cubic antiperovskite K₃OI, temperature: 300, mass of: I, mass: 197.0
functional: Boltzmann equation in r2SCAN, with I's mass set to 197
mean lattice thermal conductivity at 300 K by the Boltzmann equation in r2SCAN, with one element's mass changed: 0.73 W/(m K)
lattice thermal conductivity in its best direction at 300 K by the Boltzmann equation in r2SCAN, with one element's mass changed: 0.73 W/(m K)
lattice thermal conductivity in its worst direction at 300 K by the Boltzmann equation in r2SCAN, with one element's mass changed: 0.73 W/(m K)
ratio of the best direction's lattice thermal conductivity to the worst's at 300 K by the Boltzmann equation in r2SCAN, with one element's mass changed: 1.00
mean lattice thermal conductivity with one isotope of each element at 300 K by the Boltzmann equation in r2SCAN, with one element's mass changed: 0.73 W/(m K)
mean width of the phonons, as a share of their frequency, at 300 K by the Boltzmann equation in r2SCAN, with one element's mass changed: 6.89 %

monoclinic Cd₂UO₅ in No. 15, temperature: 300, mass of: Cd, mass: 40.1
functional: Boltzmann equation in r2SCAN, with Cd's mass set to 40.1
mean lattice thermal conductivity at 300 K by the Boltzmann equation in r2SCAN, with one element's mass changed: 1.84 W/(m K)
lattice thermal conductivity in its best direction at 300 K by the Boltzmann equation in r2SCAN, with one element's mass changed: 2.32 W/(m K)
lattice thermal conductivity in its worst direction at 300 K by the Boltzmann equation in r2SCAN, with one element's mass changed: 1.54 W/(m K)
ratio of the best direction's lattice thermal conductivity to the worst's at 300 K by the Boltzmann equation in r2SCAN, with one element's mass changed: 1.50
mean lattice thermal conductivity with one isotope of each element at 300 K by the Boltzmann equation in r2SCAN, with one element's mass changed: 1.84 W/(m K)
mean width of the phonons, as a share of their frequency, at 300 K by the Boltzmann equation in r2SCAN, with one element's mass changed: 5.91 %

trigonal calcium magnesium nitride in No. 164, temperature: 300, mass of: Ca, mass: 24.3
functional: Boltzmann equation in r2SCAN, with Ca's mass set to 24.3
mean lattice thermal conductivity at 300 K by the Boltzmann equation in r2SCAN, with one element's mass changed: 17.59 W/(m K)
lattice thermal conductivity in its best direction at 300 K by the Boltzmann equation in r2SCAN, with one element's mass changed: 18.13 W/(m K)
lattice thermal conductivity in its worst direction at 300 K by the Boltzmann equation in r2SCAN, with one element's mass changed: 16.50 W/(m K)
ratio of the best direction's lattice thermal conductivity to the worst's at 300 K by the Boltzmann equation in r2SCAN, with one element's mass changed: 1.10
mean lattice thermal conductivity with one isotope of each element at 300 K by the Boltzmann equation in r2SCAN, with one element's mass changed: 18.17 W/(m K)
mean width of the phonons, as a share of their frequency, at 300 K by the Boltzmann equation in r2SCAN, with one element's mass changed: 1.59 %

hexagonal Li₂WN₂ in No. 194, temperature: 300, mass of: Li, mass: 23.0
functional: Boltzmann equation in r2SCAN, with Li's mass set to 23
mean lattice thermal conductivity at 300 K by the Boltzmann equation in r2SCAN, with one element's mass changed: 52.62 W/(m K)
lattice thermal conductivity in its best direction at 300 K by the Boltzmann equation in r2SCAN, with one element's mass changed: 71.79 W/(m K)
lattice thermal conductivity in its worst direction at 300 K by the Boltzmann equation in r2SCAN, with one element's mass changed: 14.27 W/(m K)
ratio of the best direction's lattice thermal conductivity to the worst's at 300 K by the Boltzmann equation in r2SCAN, with one element's mass changed: 5.03
mean lattice thermal conductivity with one isotope of each element at 300 K by the Boltzmann equation in r2SCAN, with one element's mass changed: 59.30 W/(m K)
mean width of the phonons, as a share of their frequency, at 300 K by the Boltzmann equation in r2SCAN, with one element's mass changed: 0.47 %

LN-type zinc metastannate, temperature: 300, mass of: Zn, mass: 6.9
functional: Boltzmann equation in r2SCAN, with Zn's mass set to 6.9
mean lattice thermal conductivity at 300 K by the Boltzmann equation in r2SCAN, with one element's mass changed: 11.97 W/(m K)
lattice thermal conductivity in its best direction at 300 K by the Boltzmann equation in r2SCAN, with one element's mass changed: 12.82 W/(m K)
lattice thermal conductivity in its worst direction at 300 K by the Boltzmann equation in r2SCAN, with one element's mass changed: 11.54 W/(m K)
ratio of the best direction's lattice thermal conductivity to the worst's at 300 K by the Boltzmann equation in r2SCAN, with one element's mass changed: 1.11
mean lattice thermal conductivity with one isotope of each element at 300 K by the Boltzmann equation in r2SCAN, with one element's mass changed: 12.16 W/(m K)
mean width of the phonons, as a share of their frequency, at 300 K by the Boltzmann equation in r2SCAN, with one element's mass changed: 1.85 %

CdZnTeS in R3m, temperature: 300, mass of: S, mass: 79.0
functional: Boltzmann equation in r2SCAN+rVV10, with S's mass set to 79
mean lattice thermal conductivity at 300 K by the Boltzmann equation in r2SCAN, with one element's mass changed: 7.83 W/(m K)
lattice thermal conductivity in its best direction at 300 K by the Boltzmann equation in r2SCAN, with one element's mass changed: 8.42 W/(m K)
lattice thermal conductivity in its worst direction at 300 K by the Boltzmann equation in r2SCAN, with one element's mass changed: 6.64 W/(m K)
ratio of the best direction's lattice thermal conductivity to the worst's at 300 K by the Boltzmann equation in r2SCAN, with one element's mass changed: 1.27
mean lattice thermal conductivity with one isotope of each element at 300 K by the Boltzmann equation in r2SCAN, with one element's mass changed: 7.97 W/(m K)
mean width of the phonons, as a share of their frequency, at 300 K by the Boltzmann equation in r2SCAN, with one element's mass changed: 1.70 %